Within r2SCAN+SOC, p-type transport in HfCu₂Se₃ (space group C2/m, no. 12) (remark: The undoped crystal's own electrons and holes change the coefficient by 10 μV/K or more up to 10¹⁸ per cm³ at 600 K and up to 10¹⁹ at 900 K, and the second set's often at heavier doping and lower temperature too. Those values, of which some even have their sign reversed, hang on the gap, and on giving electrons and holes the same relaxation time. r2SCAN usually makes a gap too narrow) is found to have a S (300 K, doping 1e+18 cm⁻³) of 535 μV K⁻¹, a S (300 K, doping 1e+19 cm⁻³) of 342 μV K⁻¹, a S (300 K, doping 1e+20 cm⁻³) of 174 μV K⁻¹ and a S (300 K, doping 1e+21 cm⁻³) of 71 μV K⁻¹. Within r2SCAN+SOC, p-type transport in MoLuO₄Cl (space group P1̄, no. 2) is found to have a S (300 K, doping 1e+18 cm⁻³) of 715 μV K⁻¹, a S (300 K, doping 1e+19 cm⁻³) of 516 μV K⁻¹, a S (300 K, doping 1e+20 cm⁻³) of 318 μV K⁻¹ and a S (300 K, doping 1e+21 cm⁻³) of 115 μV K⁻¹. Within r2SCAN+SOC, p-type transport in InIrRuTi (space group F4̄3m, no. 216) (remark: The undoped crystal's own electrons and holes change the coefficient by 10 μV/K or more up to 10²⁰ per cm³ at 300 K, up to 10²⁰ at 600 K and up to 10²⁰ at 900 K, and the second set's often at heavier doping and lower temperature too. Those values, of which some even have their sign reversed, hang on the overlap, and on giving electrons and holes the same relaxation time. HSE06 gives these bands a gap of 0.26 eV) is found to have a S (300 K, doping 1e+18 cm⁻³) of -28 μV K⁻¹, a S (300 K, doping 1e+19 cm⁻³) of -24 μV K⁻¹, a S (300 K, doping 1e+20 cm⁻³) of 15 μV K⁻¹ and a S (300 K, doping 1e+21 cm⁻³) of 19 μV K⁻¹. Within HSE06+SOC, p-type transport in YVO₈Se₂ (space group Aem2, no. 39) is found to have a S (300 K, doping 1e+18 cm⁻³) of 590 μV K⁻¹, a S (300 K, doping 1e+19 cm⁻³) of 391 μV K⁻¹, a S (300 K, doping 1e+20 cm⁻³) of 195 μV K⁻¹ and a S (300 K, doping 1e+21 cm⁻³) of 37 μV K⁻¹. Within HSE06+SOC, p-type transport in ZnYCsSe₃ (space group Cmcm, no. 63) is found to have a S (300 K, doping 1e+18 cm⁻³) of 475 μV K⁻¹, a S (300 K, doping 1e+19 cm⁻³) of 283 μV K⁻¹, a S (300 K, doping 1e+20 cm⁻³) of 125 μV K⁻¹ and a S (300 K, doping 1e+21 cm⁻³) of 30 μV K⁻¹. Within HSE06+SOC, free carriers (electrons) in cubic SnSrO₃ is found to have a S (300 K, doping 1e+18 cm⁻³) of -306 μV K⁻¹, a S (300 K, doping 1e+19 cm⁻³) of -130 μV K⁻¹ and a S (300 K, doping 1e+20 cm⁻³) of -33 μV K⁻¹. Free carriers (electrons) in TaSe₃ (space group P2₁/m, no. 11) was studied in r2SCAN+SOC (remark: The undoped crystal's own electrons and holes change the coefficient by 10 μV/K or more up to 10²⁰ per cm³ at 300 K, up to 10²⁰ at 600 K and up to 10²¹ at 900 K, and the second set's often at heavier doping and lower temperature too. Those values, of which some even have their sign reversed, hang on the overlap, and on giving electrons and holes the same relaxation time. r2SCAN can close a real gap. HSE06 gives these bands no gap), where its S (300 K, doping 1e+18 cm⁻³) equals 31 μV K⁻¹, its S (300 K, doping 1e+19 cm⁻³) equals 29 μV K⁻¹, its S (300 K, doping 1e+20 cm⁻³) equals 14 μV K⁻¹ and its S (300 K, doping 1e+21 cm⁻³) equals -10 μV K⁻¹. P-type transport in C₁₂H₈FeN₁₀ (space group C2/m, no. 12) was studied in r2SCAN+SOC, where its S (300 K, doping 1e+18 cm⁻³) equals 680 μV K⁻¹, its S (300 K, doping 1e+19 cm⁻³) equals 482 μV K⁻¹, its S (300 K, doping 1e+20 cm⁻³) equals 284 μV K⁻¹ and its S (300 K, doping 1e+21 cm⁻³) equals 90 μV K⁻¹. Within r2SCAN+SOC, p-type transport in TiCu₄S₄ (space group I4̄2m, no. 121) is found to have a S (300 K, doping 1e+18 cm⁻³) of 690 μV K⁻¹, a S (300 K, doping 1e+19 cm⁻³) of 492 μV K⁻¹, a S (300 K, doping 1e+20 cm⁻³) of 298 μV K⁻¹ and a S (300 K, doping 1e+21 cm⁻³) of 134 μV K⁻¹. Free carriers (electrons) in half-Heusler SnNiTh was studied in HSE06+SOC, where its S (300 K, doping 1e+18 cm⁻³) equals -368 μV K⁻¹, its S (300 K, doping 1e+19 cm⁻³) equals -331 μV K⁻¹, its S (300 K, doping 1e+20 cm⁻³) equals -155 μV K⁻¹ and its S (300 K, doping 1e+21 cm⁻³) equals -40 μV K⁻¹. Holes in orthorhombic PdS2 (space group Pbca) was studied in r2SCAN+SOC (remark: The undoped crystal's own electrons and holes change the coefficient by 10 μV/K or more up to 10¹⁹ per cm³ at 300 K, up to 10²⁰ at 600 K and up to 10²⁰ at 900 K, and the second set's often at heavier doping and lower temperature too. Those values, of which some even have their sign reversed, hang on the gap, and on giving electrons and holes the same relaxation time. r2SCAN usually makes a gap too narrow. HSE06 gives these bands a gap of 0.86 eV), where its S (300 K, doping 1e+18 cm⁻³) equals -36 μV K⁻¹, its S (300 K, doping 1e+19 cm⁻³) equals 89 μV K⁻¹, its S (300 K, doping 1e+20 cm⁻³) equals 119 μV K⁻¹ and its S (300 K, doping 1e+21 cm⁻³) equals 27 μV K⁻¹. Within HSE06+SOC, p-type transport in ThNF (space group R3̄m, no. 166) is found to have a S (300 K, doping 1e+18 cm⁻³) of 638 μV K⁻¹, a S (300 K, doping 1e+19 cm⁻³) of 439 μV K⁻¹, a S (300 K, doping 1e+20 cm⁻³) of 241 μV K⁻¹ and a S (300 K, doping 1e+21 cm⁻³) of 61 μV K⁻¹. P-type transport in In₃GeO₆ (space group Cmc2₁, no. 36) was studied in r2SCAN+SOC (remark: The undoped crystal's own electrons and holes change the coefficient by 10 μV/K or more up to 10²¹ per cm³ at 300 K, up to 10²¹ at 600 K and up to 10²¹ at 900 K, and the second set's often at heavier doping and lower temperature too. Those values, of which some even have their sign reversed, hang on the overlap, and on giving electrons and holes the same relaxation time. r2SCAN can close a real gap. HSE06 gives these bands no gap), where its S (300 K, doping 1e+18 cm⁻³) equals 0 μV K⁻¹, its S (300 K, doping 1e+19 cm⁻³) equals 0 μV K⁻¹, its S (300 K, doping 1e+20 cm⁻³) equals -1 μV K⁻¹ and its S (300 K, doping 1e+21 cm⁻³) equals -3 μV K⁻¹. Within r2SCAN+SOC, free carriers (electrons) in OsSbTe (space group P2₁/c, no. 14) (remark: The undoped crystal's own electrons and holes change the coefficient by 10 μV/K or more up to 10¹⁹ per cm³ at 900 K, and the second set's often at heavier doping and lower temperature too. Those values hang on the gap, and on giving electrons and holes the same relaxation time. r2SCAN usually makes a gap too narrow. HSE06 gives these bands a gap of 1.34 eV) is found to have a S (300 K, doping 1e+18 cm⁻³) of -527 μV K⁻¹, a S (300 K, doping 1e+19 cm⁻³) of -331 μV K⁻¹, a S (300 K, doping 1e+20 cm⁻³) of -154 μV K⁻¹ and a S (300 K, doping 1e+21 cm⁻³) of -72 μV K⁻¹. Free carriers (electrons) in In₂Zn₃Te₆ (space group R3, no. 146) was studied in r2SCAN+SOC, where its S (300 K, doping 1e+18 cm⁻³) equals -256 μV K⁻¹, its S (300 K, doping 1e+19 cm⁻³) equals -101 μV K⁻¹, its S (300 K, doping 1e+20 cm⁻³) equals -86 μV K⁻¹ and its S (300 K, doping 1e+21 cm⁻³) equals -54 μV K⁻¹. Free carriers (electrons) in AlCsO₂ (space group Fd3̄m, no. 227) was studied in HSE06+SOC, where its S (300 K, doping 1e+18 cm⁻³) equals -357 μV K⁻¹, its S (300 K, doping 1e+19 cm⁻³) equals -171 μV K⁻¹ and its S (300 K, doping 1e+20 cm⁻³) equals -48 μV K⁻¹. Electrons in Ge2SeS (space group R3m) was studied in HSE06+SOC, where its S (300 K, doping 1e+18 cm⁻³) equals -512 μV K⁻¹, its S (300 K, doping 1e+19 cm⁻³) equals -317 μV K⁻¹, its S (300 K, doping 1e+20 cm⁻³) equals -144 μV K⁻¹ and its S (300 K, doping 1e+21 cm⁻³) equals -36 μV K⁻¹. Free carriers (electrons) in ThSiS (space group I4/mmm, no. 139) was studied in HSE06+SOC, where its S (300 K, doping 1e+18 cm⁻³) equals 57 μV K⁻¹, its S (300 K, doping 1e+19 cm⁻³) equals 57 μV K⁻¹ and its S (300 K, doping 1e+21 cm⁻³) equals -59 μV K⁻¹. P-type transport in RhAsTe (space group P2₁3, no. 198) was studied in r2SCAN+SOC (remark: The undoped crystal's own electrons and holes change the coefficient by 10 μV/K or more up to 10¹⁸ per cm³ at 600 K and up to 10¹⁹ at 900 K, and the second set's often at heavier doping and lower temperature too. Those values hang on the gap, and on giving electrons and holes the same relaxation time. r2SCAN usually makes a gap too narrow. HSE06 gives these bands a gap of 0.96 eV), where its S (300 K, doping 1e+18 cm⁻³) equals 521 μV K⁻¹, its S (300 K, doping 1e+19 cm⁻³) equals 327 μV K⁻¹, its S (300 K, doping 1e+20 cm⁻³) equals 160 μV K⁻¹ and its S (300 K, doping 1e+21 cm⁻³) equals 51 μV K⁻¹. Within r2SCAN+SOC, free carriers (electrons) in SnScAuTe₃ (space group P2₁/m, no. 11) (remark: The undoped crystal's own electrons and holes change the coefficient by 10 μV/K or more up to 10¹⁸ per cm³ at 300 K, up to 10¹⁹ at 600 K and up to 10²⁰ at 900 K, and the second set's often at heavier doping and lower temperature too. Those values, of which some even have their sign reversed, hang on the gap, and on giving electrons and holes the same relaxation time. r2SCAN usually makes a gap too narrow. HSE06 gives these bands a gap of 0.54 eV) is found to have a S (300 K, doping 1e+18 cm⁻³) of -437 μV K⁻¹, a S (300 K, doping 1e+19 cm⁻³) of -258 μV K⁻¹, a S (300 K, doping 1e+20 cm⁻³) of -119 μV K⁻¹ and a S (300 K, doping 1e+21 cm⁻³) of -54 μV K⁻¹. Within r2SCAN+SOC, free carriers (electrons) in RhYTe (space group F4̄3m, no. 216) (remark: The undoped crystal's own electrons and holes change the coefficient by 10 μV/K or more up to 10¹⁸ per cm³ at 600 K and up to 10¹⁹ at 900 K, and the second set's often at heavier doping and lower temperature too. Those values hang on the gap, and on giving electrons and holes the same relaxation time. r2SCAN usually makes a gap too narrow. HSE06 gives these bands a gap of 0.79 eV) is found to have a S (300 K, doping 1e+18 cm⁻³) of -292 μV K⁻¹, a S (300 K, doping 1e+19 cm⁻³) of -140 μV K⁻¹, a S (300 K, doping 1e+20 cm⁻³) of -124 μV K⁻¹ and a S (300 K, doping 1e+21 cm⁻³) of -47 μV K⁻¹. Within HSE06+SOC, free carriers (electrons) in ZrAgF₅ (space group Immm, no. 71) is found to have a S (300 K, doping 1e+18 cm⁻³) of -443 μV K⁻¹, a S (300 K, doping 1e+19 cm⁻³) of -250 μV K⁻¹, a S (300 K, doping 1e+20 cm⁻³) of -88 μV K⁻¹ and a S (300 K, doping 1e+21 cm⁻³) of -68 μV K⁻¹. P-type transport in TeS (space group P1, no. 1) was studied in r2SCAN+SOC (remark: The undoped crystal's own electrons and holes change the coefficient by 10 μV/K or more up to 10¹⁸ per cm³ at 900 K, and the second set's often at heavier doping and lower temperature too. Those values hang on the gap, and on giving electrons and holes the same relaxation time. r2SCAN usually makes a gap too narrow. HSE06 gives these bands a gap of 1.33 eV), where its S (300 K, doping 1e+18 cm⁻³) equals 498 μV K⁻¹, its S (300 K, doping 1e+19 cm⁻³) equals 309 μV K⁻¹, its S (300 K, doping 1e+20 cm⁻³) equals 164 μV K⁻¹ and its S (300 K, doping 1e+21 cm⁻³) equals 53 μV K⁻¹. Within r2SCAN+SOC, holes in alpha-GeTe (space group R3m) (remark: The undoped crystal's own electrons and holes change the coefficient by 10 μV/K or more up to 10¹⁸ per cm³ at 600 K and up to 10¹⁹ at 900 K, and the second set's often at heavier doping and lower temperature too. Those values hang on the gap, and on giving electrons and holes the same relaxation time. r2SCAN usually makes a gap too narrow. HSE06 gives these bands a gap of 0.61 eV) is found to have a S (300 K, doping 1e+18 cm⁻³) of 469 μV K⁻¹, a S (300 K, doping 1e+19 cm⁻³) of 274 μV K⁻¹, a S (300 K, doping 1e+20 cm⁻³) of 115 μV K⁻¹ and a S (300 K, doping 1e+21 cm⁻³) of 37 μV K⁻¹.